{"compound": "tetragonal copper(I) vanadate (Cu3VO4)", "space_group": "I-42m", "method": "HSE06 + SOC", "intrinsic σ/τ at 900 K [×10¹⁸ per Ω m s]": 0.00016}
{"compound": "orthorhombic yttrium metaborate (YB3O6)", "space_group": "Ibam", "system": "Be-for-B substitution, Wyckoff position 4b at (0.5, 0, 0.25)", "method": "r²SCAN with HSE06 band edges", "remark": "further charges may be stable", "zero-phonon transition energy for electron capture by the q = 0 defect [eV]": 5.46, "structural relaxation energy after a defect of charge 0 captures an electron [eV]": 1.29, "mean phonon energy of the q → q − 1 electron-capture transition with q = 0 [meV]": 103, "lower-bound estimate of the Huang–Rhys parameter S for electron trapping in charge state 0": 12.5, "classical energy barrier to non-radiative electron capture by the defect in charge state 0 [eV]": 3.38, "Eem (radiative e⁻ capture, initial charge 0) [eV]": 4.17}